Q: What does hybrid DFT (HSE06) give for Ag$_2$MgSiO$_4$ in Pc?
A: The unit cell volume (16 atoms) is 210.9 Å³.

Task: estimate the DFT (r2SCAN) result for LuBeF$_5$ in P4/n.
Answer: conventional cell volume (Z = 2) 190.0 Å³

Q: What does DFT-PBEsol give for SrZrBiSbO$_8$ in Cm?
A: The conventional cell volume is 331.4 Å³ and the number of formula units Z is 2.

Q: What does HSE06+D3(BJ) give for SbOF in Pna2$_1$?
A: The conventional cell volume is 202.9 Å³, the number of formula units Z is 4 and the volume per atom is 16.91 Å³.

Task: estimate the SevenNet-l3i5 (machine-learned potential) result for BaCa$_5$ in C2/m.
Answer: volume of the conventional unit cell (Z = 2) 543.7 Å³ and volume per atom 45.30 Å³

Task: estimate the DFT (r2SCAN) result for hexagonal perovskite Ba$_3$LaRu$_2$O$_9$.
Answer: unit cell volume (30 atoms) 465.3 Å³ and volume per atom 15.51 Å³

Q: What does WC give for Fe3Ge in Fm-3m?
A: The cell volume (Z = 4) is 177.9 Å³.

Task: estimate the r2SCAN+rVV10 result for ThZnAsN in R$\bar{3}$m.
Answer: cell volume V (hexagonal axes) 454.8 Å³, number of formula units Z 6 and volume per atom 18.95 Å³

Task: estimate the DFT-PBE result for wurtzite ZnSe in P6$_3$mc.
Answer: unit-cell volume 94.00 Å³, number of atoms in the cell 4 and volume per atom 23.50 Å³

Q: What does r2SCAN+rVV10 give for VSeI in P$\bar{3}$m1?
A: The volume of the conventional unit cell (Z = 2) is 160.9 Å³.

Task: estimate the DFT (r2SCAN) result for Fr5Br2I3 in C2/m.
Answer: conventional cell volume (20 atoms) 1162 Å³

Q: What does DFT-PBE give for wurtzite BeS in P63mc?
A: The conventional cell volume (Z = 2) is 58.40 Å³.